1. ZnTiN$_2$ [I-42d]: r2SCAN (remark: signs depend on the cell's orientation) clamped-ion electro-optic coefficient r$_{63}$ -3.55 pm/V, clamped-ion electro-optic coefficient r$_{41}$ -3.31 pm/V